Simulation summary

| compound | symmetry | method | remark | result |
|---|---|---|---|---|
| Ag₂ZnIn₂S₅ | Cm | HSE06 with spin–orbit coupling | - | σ/τ (undoped, 900 K) 0.0026 ×10¹⁸ per Ω m s |
| Sc2Te3 | P21/m | HSE06 with spin–orbit coupling | - | undoped σ/τ along the least conducting axis at 300 K 2.9e-05 ×10¹⁸ per Ω m s; undoped σ/τ along the least conducting axis at 600 K 0.023 ×10¹⁸ per Ω m s; undoped σ/τ along the least conducting axis at 900 K 0.26 ×10¹⁸ per Ω m s |
| Pt2NiGe | Fmmm | r2SCAN with spin–orbit coupling | The undoped crystal's own electrons and holes change the coefficient by 10 μV/K or more up to 10²¹ per cm³ at 300 K, up to 10²¹ at 600 K and up to 10²¹ at 900 K, and the second set's often at heavier doping and lower temperature too. Those values, of which some even have their sign reversed, hang on the overlap, and on giving electrons and holes the same relaxation time. HSE06 gives these bands no gap | σ/τ (undoped, 300 K) 41 ×10¹⁸ per Ω m s; σ/τ (undoped, 600 K) 51 ×10¹⁸ per Ω m s; σ/τ (undoped, 900 K) 64 ×10¹⁸ per Ω m s |
| BaSrZnAs₂ | Cmc2₁ | r2SCAN with spin–orbit coupling | The undoped crystal's own electrons and holes change the coefficient by 10 μV/K or more up to 10¹⁸ per cm³ at 900 K, and the second set's often at heavier doping and lower temperature too. Those values hang on the gap, and on giving electrons and holes the same relaxation time. r2SCAN usually makes a gap too narrow. HSE06 gives these bands a gap of 1.08 eV | intrinsic σ/τ along the a axis at 600 K 0.0023 ×10¹⁸ per Ω m s; intrinsic σ/τ along the a axis at 900 K 0.067 ×10¹⁸ per Ω m s; intrinsic b-axis conductivity per unit relaxation time (σb/τ) at T = 600 K 0.00059 ×10¹⁸ per Ω m s; intrinsic b-axis conductivity per unit relaxation time (σb/τ) at T = 900 K 0.014 ×10¹⁸ per Ω m s; undoped electrical conductivity over relaxation time along the c axis at 600 K 0.0011 ×10¹⁸ per Ω m s; undoped electrical conductivity over relaxation time along the c axis at 900 K 0.030 ×10¹⁸ per Ω m s |
| TiP-type HfAs | - | r2SCAN with spin–orbit coupling | The undoped crystal's own electrons and holes change the coefficient by 10 μV/K or more up to 10²¹ per cm³ at 300 K, up to 10²¹ at 600 K and up to 10²¹ at 900 K, and the second set's often at heavier doping and lower temperature too. Those values, of which some even have their sign reversed, hang on the overlap, and on giving electrons and holes the same relaxation time. r2SCAN can close a real gap. HSE06 gives these bands no gap | intrinsic σ/τ along the a axis at 300 K 170 ×10¹⁸ per Ω m s; intrinsic σ/τ along the a axis at 600 K 180 ×10¹⁸ per Ω m s; intrinsic σ/τ along the a axis at 900 K 190 ×10¹⁸ per Ω m s; undoped electrical conductivity over relaxation time along the c axis at 300 K 82 ×10¹⁸ per Ω m s; undoped electrical conductivity over relaxation time along the c axis at 600 K 83 ×10¹⁸ per Ω m s; undoped electrical conductivity over relaxation time along the c axis at 900 K 89 ×10¹⁸ per Ω m s |
| Rh₃InSnSe₂ | R3̄m | r2SCAN with spin–orbit coupling | The undoped crystal's own electrons and holes change the coefficient by 10 μV/K or more up to 10²⁰ per cm³ at 300 K, up to 10²¹ at 600 K and up to 10²¹ at 900 K, and the second set's often at heavier doping and lower temperature too. Those values, of which some even have their sign reversed, hang on the overlap, and on giving electrons and holes the same relaxation time. r2SCAN can close a real gap. HSE06 gives these bands no gap | intrinsic σ/τ along the a axis at 300 K 61 ×10¹⁸ per Ω m s; intrinsic σ/τ along the a axis at 600 K 66 ×10¹⁸ per Ω m s; intrinsic σ/τ along the a axis at 900 K 73 ×10¹⁸ per Ω m s; undoped electrical conductivity over relaxation time along the c axis at 300 K 55 ×10¹⁸ per Ω m s; undoped electrical conductivity over relaxation time along the c axis at 600 K 60 ×10¹⁸ per Ω m s; undoped electrical conductivity over relaxation time along the c axis at 900 K 70 ×10¹⁸ per Ω m s |
| Ag₅(AsO₄)F₂ | Amm2 | r2SCAN with spin–orbit coupling | The undoped crystal's own electrons and holes change the coefficient by 10 μV/K or more up to 10²⁰ per cm³ at 300 K, up to 10²⁰ at 600 K and up to 10²¹ at 900 K, and the second set's often at heavier doping and lower temperature too. Those values, of which some even have their sign reversed, hang on the gap, and on giving electrons and holes the same relaxation time. r2SCAN usually makes a gap too narrow. HSE06 gives these bands a gap of 1.15 eV | intrinsic σ/τ along the a axis at 300 K 1.1 ×10¹⁸ per Ω m s; intrinsic σ/τ along the a axis at 600 K 4.4 ×10¹⁸ per Ω m s; intrinsic σ/τ along the a axis at 900 K 8.6 ×10¹⁸ per Ω m s; intrinsic b-axis conductivity per unit relaxation time (σb/τ) at T = 300 K 0.57 ×10¹⁸ per Ω m s; intrinsic b-axis conductivity per unit relaxation time (σb/τ) at T = 600 K 2.3 ×10¹⁸ per Ω m s; intrinsic b-axis conductivity per unit relaxation time (σb/τ) at T = 900 K 4.6 ×10¹⁸ per Ω m s |
| AgBiZrS4 | Imma | HSE06 with spin–orbit coupling | - | intrinsic σ/τ along the a axis at 900 K 0.0024 ×10¹⁸ per Ω m s; intrinsic b-axis conductivity per unit relaxation time (σb/τ) at T = 900 K 0.0021 ×10¹⁸ per Ω m s; undoped electrical conductivity over relaxation time along the c axis at 900 K 0.0019 ×10¹⁸ per Ω m s |
| Sr₅Sn₂P₆ | Pbam | r2SCAN with spin–orbit coupling | The undoped crystal's own electrons and holes change the coefficient by 10 μV/K or more up to 10¹⁸ per cm³ at 600 K and up to 10¹⁹ at 900 K, and the second set's often at heavier doping and lower temperature too. Those values hang on the gap, and on giving electrons and holes the same relaxation time. r2SCAN usually makes a gap too narrow. HSE06 gives these bands a gap of 1.02 eV | intrinsic σ/τ along the a axis at 600 K 0.0034 ×10¹⁸ per Ω m s; intrinsic σ/τ along the a axis at 900 K 0.043 ×10¹⁸ per Ω m s; intrinsic b-axis conductivity per unit relaxation time (σb/τ) at T = 600 K 0.0049 ×10¹⁸ per Ω m s; intrinsic b-axis conductivity per unit relaxation time (σb/τ) at T = 900 K 0.066 ×10¹⁸ per Ω m s; undoped electrical conductivity over relaxation time along the c axis at 600 K 0.021 ×10¹⁸ per Ω m s; undoped electrical conductivity over relaxation time along the c axis at 900 K 0.33 ×10¹⁸ per Ω m s |
| Ta₃Ru₅B₂ | P4/mbm | HSE06 with spin–orbit coupling | - | σ/τ (undoped, 300 K) 170 ×10¹⁸ per Ω m s; σ/τ (undoped, 600 K) 170 ×10¹⁸ per Ω m s; σ/τ (undoped, 900 K) 170 ×10¹⁸ per Ω m s |
| ZrIrBi | F4̄3m | r2SCAN with spin–orbit coupling | The undoped crystal's own electrons and holes change the coefficient by 10 μV/K or more up to 10¹⁸ per cm³ at 600 K and up to 10¹⁹ at 900 K, and the second set's often at heavier doping and lower temperature too. Those values, of which some even have their sign reversed, hang on the gap, and on giving electrons and holes the same relaxation time. HSE06 gives these bands a gap of 0.77 eV | σ/τ (undoped, 300 K) 0.00038 ×10¹⁸ per Ω m s; σ/τ (undoped, 600 K) 0.057 ×10¹⁸ per Ω m s; σ/τ (undoped, 900 K) 0.38 ×10¹⁸ per Ω m s |
| cobalt phosphosulphide (CoPS) | Pbca | HSE06 with spin–orbit coupling | - | σ/τ (undoped, 900 K) 0.00011 ×10¹⁸ per Ω m s |
| Ca₅Al₂Sb₆ | Pbam | HSE06 with spin–orbit coupling | - | σ/τ (undoped, 300 K) 8e-05 ×10¹⁸ per Ω m s; σ/τ (undoped, 600 K) 0.043 ×10¹⁸ per Ω m s; σ/τ (undoped, 900 K) 0.40 ×10¹⁸ per Ω m s |
| C10H8AgClN2 | C2/c | r2SCAN with spin–orbit coupling | - | undoped electrical conductivity over relaxation time along the best-conducting direction at 900 K 0.0023 ×10¹⁸ per Ω m s; undoped electrical conductivity normalised by relaxation time τ (second principal axis, 900 K) 6.6e-05 ×10¹⁸ per Ω m s; undoped σ/τ along the least conducting axis at 900 K 2.6e-05 ×10¹⁸ per Ω m s |
| Ag2In2SiSe6 | Cc | HSE06 with spin–orbit coupling | - | undoped electrical conductivity over relaxation time along the best-conducting direction at 900 K 0.0010 ×10¹⁸ per Ω m s; undoped electrical conductivity normalised by relaxation time τ (second principal axis, 900 K) 0.00095 ×10¹⁸ per Ω m s; undoped σ/τ along the least conducting axis at 900 K 0.00092 ×10¹⁸ per Ω m s |
| BaIn₂As₂ | P2/m | HSE06 with spin–orbit coupling | - | undoped electrical conductivity over relaxation time along the best-conducting direction at 600 K 0.0053 ×10¹⁸ per Ω m s; undoped electrical conductivity over relaxation time along the best-conducting direction at 900 K 0.080 ×10¹⁸ per Ω m s; undoped electrical conductivity normalised by relaxation time τ (second principal axis, 600 K) 0.0047 ×10¹⁸ per Ω m s; undoped electrical conductivity normalised by relaxation time τ (second principal axis, 900 K) 0.078 ×10¹⁸ per Ω m s; undoped σ/τ along the least conducting axis at 600 K 0.0017 ×10¹⁸ per Ω m s; undoped σ/τ along the least conducting axis at 900 K 0.025 ×10¹⁸ per Ω m s |
| tetragonal thallium monosulfide | I4/mcm | r2SCAN with spin–orbit coupling | The undoped crystal's own electrons and holes change the coefficient by 10 μV/K or more up to 10¹⁸ per cm³ at 600 K and up to 10¹⁹ at 900 K, and the second set's often at heavier doping and lower temperature too. Those values, of which some even have their sign reversed, hang on the gap, and on giving electrons and holes the same relaxation time. r2SCAN usually makes a gap too narrow. HSE06 gives these bands a gap of 1.04 eV | intrinsic σ/τ along the a axis at 300 K 1.8e-05 ×10¹⁸ per Ω m s; intrinsic σ/τ along the a axis at 600 K 0.017 ×10¹⁸ per Ω m s; intrinsic σ/τ along the a axis at 900 K 0.21 ×10¹⁸ per Ω m s; undoped electrical conductivity over relaxation time along the c axis at 300 K 1.8e-05 ×10¹⁸ per Ω m s; undoped electrical conductivity over relaxation time along the c axis at 600 K 0.017 ×10¹⁸ per Ω m s; undoped electrical conductivity over relaxation time along the c axis at 900 K 0.22 ×10¹⁸ per Ω m s |
| NaCuTiS₃ | Pnma | HSE06 with spin–orbit coupling | - | σ/τ (undoped, 600 K) 0.0012 ×10¹⁸ per Ω m s; σ/τ (undoped, 900 K) 0.039 ×10¹⁸ per Ω m s |
| Ba₃(BO₃)P | P6₃/mmc | r2SCAN with spin–orbit coupling | - | intrinsic σ/τ along the a axis at 900 K 0.00012 ×10¹⁸ per Ω m s; undoped electrical conductivity over relaxation time along the c axis at 900 K 0.00072 ×10¹⁸ per Ω m s |
| Bi₂Sn₃Te₂S₄ | R3̄m | HSE06 with spin–orbit coupling | - | σ/τ (undoped, 300 K) 0.14 ×10¹⁸ per Ω m s; σ/τ (undoped, 600 K) 1.2 ×10¹⁸ per Ω m s; σ/τ (undoped, 900 K) 3.0 ×10¹⁸ per Ω m s |